Crystal  Symmetry  Method  Result
orthorhombic intermetallic CaPd$_{6}$Au$_{5}$  Immm  DFT-r2SCAN  volume of the unit cell (24 atoms) 401.8 Å³
monoclinic C$_{2}$N$_{2}$PbS$_{2}$  C2/c  DFT-r2SCAN  unit cell volume 531.2 Å³; number of atoms in the cell 28; volume per atom 18.97 Å³
hexagonal niobium manganese germanide (NbMnGe)  P$\bar{6}$2m  DFT-PBE  unit cell volume (Z = 3) 133.9 Å³
orthorhombic intermetallic Hf$_{2}$Ti$_{3}$Ni$_{2}$Os$_{3}$  Immm  DFT-r2SCAN  cell volume V (20 atoms) 303.8 Å³
KNa2N  Fm-3m  DFT-r2SCAN  unit-cell volume 260.6 Å³; number of atoms in the cell 16; volume per atom 16.29 Å³
tetragonal intermetallic MnFe$_{3}$  P4/mmm  DFT-PBE  volume of the conventional unit cell (4 atoms) 44.89 Å³
orthorhombic intermetallic La$_{2}$PtNiZn$_{4}$  Amm2  DFT-PBEsol  cell volume 299.8 Å³; number of formula units Z 2
monoclinic niobium titanium tantalum oxide (Nb$_{2}$TiTaO$_{8}$)  Cm  DFT-PBEsol  unit cell volume (24 atoms) 309.4 Å³